First-principles data

With DFT-HSE06, we obtain for Hf$_{2}$PdNiSi$_{2}$ in R3m, rhombohedral a unit-cell volume (hexagonal axes) of 308.2 Å³ and a number of formula units Z of 3.

With DFT-PBEsol, we obtain for Sr$_{3}$LiPd$_{3}$ in Cmcm, orthorhombic a cell volume of 684.4 Å³, a number of formula units Z of 4 and a volume per atom of 24.44 Å³.

Calculations on Zr$_{2}$CrPt in Cmmm, orthorhombic with PET-OMat-S (machine-learned potential) yield a unit-cell volume (Z = 2) of 141.9 Å³.

With DFT-r2SCAN, we obtain for ReMnGe$_{3}$ in Pnc2, orthorhombic a unit-cell volume (40 atoms) of 619.2 Å³.

Calculations on hexagonal Laves phase FeBe$_{2}$ with DFT-r2SCAN yield a cell volume V of 103.4 Å³, a number of atoms in the cell of 12 and a volume per atom of 8.620 Å³.

With DFT-r2SCAN, we obtain for Cs$_{3}$NaZn$_{2}$Sn$_{2}$ in Pm, monoclinic a unit cell volume of 323.8 Å³ and a number of atoms in the cell of 8.

Calculations on CaCu$_{2}$P$_{2}$ in P-3m1, trigonal with DFT-r2SCAN yield a volume of the unit cell (5 atoms) of 86.54 Å³.

With DFT-PBE, we obtain for potassium calcium iodide in P4/mbm, tetragonal a cell volume (10 atoms) of 445.5 Å³.